Task: estimate the r2SCAN+rVV10 with HSE06 band edges result for NaCl(001) with a Sn(100) overlayer.
Answer: Ec − EF at the interface 3.05 eV

Task: estimate the r²SCAN result for gadolinium iridate (Fd-3m, no. 227).
Answer: colour parameter L* 47, a* (CIELAB colour) -3, b* coordinate in CIELAB colour space -9 and C* (CIELAB color) 10

Q: What does LAK give for IrGe (P6₃/mmc, no. 194) (in the unit cell of IrSn)?
A: The density of states within about 0.2 eV of the Fermi energy is 0.476 states/eV per atom and the average vF is 6.513 10⁵ m/s.

Q: What does r²SCAN give for KSb(PO₄)₂ (R-3, no. 148)?
A: The vibrational free energy F_vib at T = 50 K is 89 meV atom⁻¹, the vibrational free energy F_vib at T = 100 K is 87 meV atom⁻¹, the vibrational free energy F_vib at T = 200 K is 78 meV atom⁻¹, the vibrational free energy F_vib at T = 298 K is 62 meV atom⁻¹, the vibrational free energy F_vib at T = 600 K is -17 meV atom⁻¹ and the vibrational free energy F_vib at T = 1000 K is -173 meV atom⁻¹.

Task: estimate the r2SCAN+U result for Li₅CrBr₈ (Cmmm, no. 65).
Answer: one-dimensional rms displacement of Li atoms at 0 K 0.110 Å, one-dimensional rms displacement of Cr atoms at 0 K 0.045 Å and one-dimensional rms displacement of Br atoms at 0 K 0.050 Å

Task: estimate the r2SCAN+rVV10 result for TaTeCl₉ (C2/c, no. 15).
Answer: net spin moment 0.00 μB/atom

Task: estimate the r²SCAN result for MgZnSeS (P3m1, no. 156) (temperature: 300 K).
Answer: single-grain lattice thermal conductivity κl (a axis, 100 nm grain) 9.9 W m-1 K-1, lattice thermal conductivity κL of an individual 100 nm crystallite along the b axis 9.9 W m-1 K-1 and single-grain lattice thermal conductivity κl (c axis, 100 nm grain) 5.2 W m-1 K-1

Q: What does DFT-LDA give for Y₂AlC (R-3m, no. 166)?
A: The ΔHf is -0.28 eV per atom.

Q: What does GGA-PBEsol give for a neutral V_Zr center in Mg₂Hf₂Zr (I4/mmm, no. 139) (simulation box of 25 atoms)?
A: The density of states within about 0.4 eV of the Fermi energy is 0.837 states/eV per atom.

Task: estimate the r²SCAN result for La2PdCuGe2 (P-6m2).
Answer: plasma frequency 2.93 eV, root-mean-square Fermi velocity 4.54 ×10⁵ m/s, figure of merit ρ0λ 27.9 ×10⁻¹⁶ Ω m², minimum unscreened plasma frequency 0.82 eV, largest principal plasma frequency 3.54 eV and resistivity scaling figure of merit ρλ for the best axis 19.2 ×10⁻¹⁶ Ω m²

Task: estimate the r²SCAN result for Cs₃Ag₂InF₉ (P-3m1, no. 164).
Answer: Curie point Tc 153 K, TMF 364 K, Weiss constant θ 364 K and magnon energy bandwidth 819 meV

Q: What does r2SCAN+rVV10 give for Sb₃Te₂S₂ (C2/m, no. 12)?
A: The plasma frequency along the a axis is 3.44 eV, the Drude plasma frequency for E ∥ b is 5.47 eV, the c-axis plasma energy ħω_p is 2.00 eV and the largest plasma energy ħω_p along any direction is 5.47 eV.

Task: estimate the r²SCAN result for Li₂ThAs₂ (P-3m1, no. 164).
Answer: in-plane (ab) hole effective mass 0.62 m_e and hole effective mass along the c axis 1.1 m_e

Q: What does HSE give for Ca vacancy in Ca2NF (Fd-3m)?
A: The (+4/+3) transition level above the valence band is 0.75 eV, the (+4/+3) transition level below the conduction band is 2.25 eV, the (+1/-1) transition level above the valence band is 1.09 eV, the (+1/-1) transition level below the conduction band is 1.90 eV, the (-1/-2) double acceptor level above the valence band is 1.36 eV and the (-1/-2) double acceptor level below the conduction band is 1.64 eV.

Q: What does HSE give for a Cuᵢ center in a-O₆₀Y₄₀ (remark: this method failed its lab check; a learned potential made the glass)?
A: The SD of the (+3/+2) level above EV over sites is 0.30 eV, the SD of the (+2/+1) level above EV over sites is 0.30 eV, the SD of the (+1/0) level above EV over sites is 0.13 eV, the SD of the (0/-1) level above EV over sites is 0.28 eV and the SD of the (+1/-1) level above EV over sites is 0.19 eV.

Task: estimate the HSE result for GaSbO4 (P2/c).
Answer: minimum optical phonon frequency ω_min at the Γ point (imaginary modes negative) 165.6 cm-1

Task: estimate the r²SCAN result for Ag₆In₃Al (P2₁/m, no. 11).
Answer: nearest-neighbour Ag–Al distance 2.78 Å, distance between nearest silver atoms 2.86 Å and nearest-neighbour Ag–In distance 2.90 Å

Task: estimate the r²SCAN result for copper selenophosphate (Pmn2₁, no. 31) (remark: signs depend on the cell's orientation).
Answer: piezoelectric polarisation per unit strain, e15 -0.06 C/m2, piezoelectric polarisation per unit strain, e24 -0.01 C/m2, piezoelectric polarisation per unit strain, e31 0.04 C/m2, piezoelectric polarisation per unit strain, e32 0.06 C/m2 and piezoelectric polarisation per unit strain, e33 -0.08 C/m2

Task: estimate the r²SCAN result for Ba2Pt4InGe3 (P-4m2).
Answer: colour parameter L* 82, a* (CIELAB colour) -7, b* coordinate in CIELAB colour space 12 and C* (CIELAB color) 14

Q: What does r²SCAN give for ScZr₂Ru₄Al (R-3m, no. 166)?
A: The average imaginary part of the interband relative permittivity (800–2500 nm) is 36.

Q: What does r²SCAN give for Ca₃Pd₂Pt₇ (R-3m, no. 166)?
A: The bulk modulus K is 156 GPa.

Task: estimate the r²SCAN result for YCo₂Si₂ (I4/mmm, no. 139).
Answer: average formation energy E_f for a vacancy set 2.40 eV

Task: estimate the HSE06+SOC result for p-type carriers in K₂Pt(IO₃)₆ (R-3, no. 148) (remark: The holes are so heavy that they may hop rather than move in bands, which the calculation assumes).
Answer: Seebeck coefficient S at T = 600 K and doping concentration 1e+18 cm⁻³ 742 uV/K, Seebeck coefficient S at T = 600 K and doping concentration 1e+19 cm⁻³ 543 uV/K, Seebeck coefficient S at T = 600 K and doping concentration 1e+20 cm⁻³ 344 uV/K and Seebeck coefficient S at T = 600 K and doping concentration 1e+21 cm⁻³ 137 uV/K

Q: What does r2SCAN+rVV10 give for LaAuTe2 (Pm)?
A: The number of 5d electrons per lanthanum atom in filled states is 1.9, the number of 4f electrons per lanthanum atom in filled states is 0.2, the VBM-referenced center of mass of the occupied La 4f partial DOS is -1.61 eV, the number of 5d electrons per gold atom in filled states is 9.7, the VBM-referenced center of mass of the occupied Au 5d partial DOS is -4.57 eV and the number of 5s electrons per tellurium atom in filled states is 1.8.

Task: estimate the r2SCAN shifted to the HSE06 gap result for Sr₂CuO₂(CO₃) (I4/m, no. 87).
Answer: n∞ 1.94, electronic dielectric constant 3.78, optical constant n at 589 nm 2.05, optical birefringence (λ → ∞) 0.269, Δn at 589 nm 0.395 and Abbe number Vd 9.4

Task: estimate the HSE result for Ba₃SrTa₂O₉ (P-3m1, no. 164).
Answer: calculated E_gap 4.97 eV

Q: What does r²SCAN give for NiIrSb (P4/nmm, no. 129)?
A: The electric field gradient Vzz at Ni is 1.34 ×10²¹ V/m², the asymmetry parameter of the electric field gradient at Ni is 0.00, the abs(CQ) for Ni is 5.26 MHz, the highest Ni NQR frequency is 2.63 MHz, the electric field gradient Vzz at Sb is -8.83 ×10²¹ V/m² and the asymmetry parameter of the electric field gradient at Sb is 0.00.

Task: estimate the r2SCAN+U shifted to the HSE06 gap result for Li₂Mn(AsO₄)(CO₃) (P2₁/m, no. 11).
Answer: absorption threshold for vertical transitions at α = 1 μm⁻¹ 3.09 eV, calculated absorption edge offset above Eg 0.15 eV, optical absorption coefficient for vertical transitions at a wavelength of 589 nm 0.00 per μm and ideal solar cell efficiency for a 0.5 μm thick absorber with direct absorption only 3.0 %

Task: estimate the GGA-PBEsol result for Ba4Pd4Li3CdZn4 (R3m).
Answer: ΔHf -0.38 eV per atom

Q: What does r²SCAN give for Ti3B3N (Cmcm)?
A: The plasma frequency is 2.95 eV, the root-mean-square Fermi velocity is 3.32 ×10⁵ m/s, the figure of merit ρ0λ is 21.0 ×10⁻¹⁶ Ω m², the minimum unscreened plasma frequency is 2.33 eV, the largest principal plasma frequency is 3.29 eV and the resistivity scaling figure of merit ρλ for the best axis is 17.4 ×10⁻¹⁶ Ω m².

Task: estimate the r2SCAN+rVV10 result for a-SnO₂-Al₂O₃-Ga₂O₃ (molar ratio 56.1:22.3:21.6) (remark: a learned potential made the glass; this method failed its lab check; its conductivities tend to be low).
Answer: diffuson thermal conductivity (Allen-Feldman) at 300 K 0.873 W m-1 K-1 and thermal diffusivity at 300 K 0.348 mm²/s

Q: What does r2SCAN+rVV10 give for Tl₃Bi₂PuTe₆ (C2/m, no. 12)?
A: The valence-band hole effective mass at an angle of 10° to the reciprocal axis c* is 0.53 m_e, the hole eff. mass (10° from a) is 1.0 m_e and the hole effective mass along b is 1.1 m_e.